Simulation summary

According to DFT-HSE06, N at the O position complexed with Mg at the Si position (N(O)–Mg(Si)) in low quartz (SiO₂) (remark: Mg_Si–N_O can rearrange into a lower defect; the host may rearrange around Mg_Si(0)) has a binding energy Eb (positive = bound) for Mg(Si)⁰ + N(O)⁺ -> (Mg(Si)–N(O))⁺ of 3.86 eV and a binding energy Eb (positive = bound) for Mg(Si)⁰ + N(O)⁰ -> (Mg(Si)–N(O))⁰ of 2.82 eV.
According to DFT-r2SCAN, P at the Si position complexed with F at the O position (P(Si)–F(O)) in sinoite (Si₂N₂O) (remark: the host may rearrange around F_O(0)) has a binding energy Eb (positive = bound) for F(O)⁰ + P(Si)⁺ -> (F(O)–P(Si))⁺ of 1.22 eV.
According to DFT-HSE06, a N interstitial complexed with a C interstitial (Nᵢ–Cᵢ) in Si has a binding energy Eb (positive = bound) for Cᵢ⁰ + Nᵢ⁰ -> (Cᵢ–Nᵢ)⁰ of 3.40 eV and a binding energy Eb (positive = bound) for Cᵢ⁰ + Nᵢ⁻ -> (Cᵢ–Nᵢ)⁻ of 3.40 eV.
At the DFT-HSE06 level, an O monovacancy complexed with F at the O position (V(O)–F(O)) in tetragonal GeO₂ shows a binding energy Eb (positive = bound) for Fermi level at the valence band maximum of -0.48 eV, a binding energy Eb (positive = bound) for Fermi level in the middle of the gap of -0.48 eV, a binding energy Eb (positive = bound) for Fermi level at the conduction band minimum of 0.57 eV and a binding energy Eb (positive = bound) for neutral pair from neutral constituents of 0.57 eV.
According to DFT-HSE06, a Cd monovacancy complexed with As at the Te position (V(Cd)–As(Te)) in CdTe (remark: As_Te–v_Cd can rearrange into a lower defect) has a binding energy Eb (positive = bound) for Fermi level at the conduction band minimum of -0.92 eV.
At the DFT-HSE06 level, interstitial N complexed with P at the N position (Nᵢ–P(N)) in GaN shows a binding energy Eb (positive = bound) for P(N)⁰ + Nᵢ⁺ -> (P(N)–Nᵢ)⁺ of 0.09 eV, a binding energy Eb (positive = bound) for P(N)⁰ + Nᵢ⁰ -> (P(N)–Nᵢ)⁰ of 0.28 eV and a binding energy Eb (positive = bound) for P(N)⁰ + Nᵢ⁻ -> (P(N)–Nᵢ)⁻ of 0.04 eV.
According to DFT-r2SCAN, a H interstitial complexed with C at the Al position (Hᵢ–C(Al)) in alpha-Al₂O₃ (R3̄c) (remark: C_Al–H_i(-2) has rearranged away from the named sites) has a binding energy Eb (positive = bound) for C(Al)⁻ + Hᵢ⁻ -> (C(Al)–Hᵢ)²⁻ of 3.77 eV.
At the DFT-HSE06 level, P on C's site next to a vacancy of Si in 4H-SiC (P63mc) (remark: P_C–v_Si can rearrange into a lower defect; v_Si(-4) may not be converged; v_Si can rearrange into a lower defect) shows a binding energy Eb (positive = bound) for Fermi level at the conduction band minimum of 3.94 eV.
At the PBE0 level, Zr at the Al position complexed with O at the N position (Zr(Al)–O(N)) in AlN shows a binding energy Eb (positive = bound) for O(N)⁺ + Zr(Al)⁺ -> (O(N)–Zr(Al))²⁺ of -0.55 eV, a binding energy Eb (positive = bound) for O(N)⁺ + Zr(Al)⁰ -> (O(N)–Zr(Al))⁺ of 0.43 eV, a binding energy Eb (positive = bound) for O(N)⁺ + Zr(Al)⁻ -> (O(N)–Zr(Al))⁰ of 1.25 eV, a binding energy Eb (positive = bound) for O(N)⁻ + Zr(Al)⁰ -> (O(N)–Zr(Al))⁻ of 1.58 eV and a binding energy Eb (positive = bound) for O(N)⁻ + Zr(Al)⁻ -> (O(N)–Zr(Al))²⁻ of 1.49 eV.
At the DFT-HSE06 level, a P monovacancy complexed with O at the P position (V(P)–O(P)) in InP (remark: the host may rearrange around O_P–v_P(+2)) shows a binding energy Eb (positive = bound) for Fermi level at the valence band maximum of -0.37 eV and a binding energy Eb (positive = bound) for Fermi level in the middle of the gap of 0.20 eV.
According to DFT-HSE06, Sc on Hf's site next to Y on Hf's site in HfZrO4 (Pc) (an ordered alloy) has a binding energy Eb (positive = bound) for Sc(Hf)⁰ + Y(Hf)⁰ -> (Sc(Hf)–Y(Hf))⁰ of 0.56 eV and a binding energy Eb (positive = bound) for Sc(Hf)⁻ + Y(Hf)⁻ -> (Sc(Hf)–Y(Hf))²⁻ of -0.14 eV.
At the DFT-HSE06 level, an O monovacancy complexed with Mg at the Cu position (V(O)–Mg(Cu)) in cuprite (Cu₂O) (remark: Mg_Cu–v_O(+1) has rearranged away from the named sites) shows a binding energy Eb (positive = bound) for Fermi level at the valence band maximum of 0.22 eV and a binding energy Eb (positive = bound) for Fermi level in the middle of the gap of 0.22 eV.
According to PBE0, Ga at the Mg position complexed with B at the Mg position (Ga(Mg)–B(Mg)) in MgO (remark: B_Mg–Ga_Mg(-2) has rearranged away from the named sites) has a binding energy Eb (positive = bound) for B(Mg)⁻ + Ga(Mg)⁻ -> (B(Mg)–Ga(Mg))²⁻ of 1.48 eV.
According to DFT-HSE06, Cl on S's site next to Nb on W's site in 2H-WS2 (P63/mmc) has a binding energy Eb (positive = bound) for Fermi level at the valence band maximum of 0.81 eV, a binding energy Eb (positive = bound) for Fermi level in the middle of the gap of 0.81 eV, a binding energy Eb (positive = bound) for Fermi level at the conduction band minimum of 0.42 eV and a binding energy Eb (positive = bound) for neutral pair from neutral constituents of 1.93 eV.
According to DFT-HSE06, Sc at the Hf position complexed with Lu at the Hf position (Sc(Hf)–Lu(Hf)) in monoclinic HfO₂ (remark: the host may rearrange around Lu_Hf–Sc_Hf(+2); the host may rearrange around Sc_Hf(+1)) has a binding energy Eb (positive = bound) for Fermi level at the host's own trapped hole's level of 0.91 eV.
According to DFT-HSE06, a Ca monovacancy complexed with O at the F position (V(Ca)–O(F)) in fluorite CaF₂ (remark: O_F–v_Ca can rearrange into a lower defect; the host may rearrange around O_F(+1); the host may rearrange around v_Ca(+1); a lower state of v_Ca(+1) may be missing) has a binding energy Eb (positive = bound) for O(F)⁺ + V(Ca)⁺ -> (O(F)–V(Ca))²⁺ of 2.59 eV.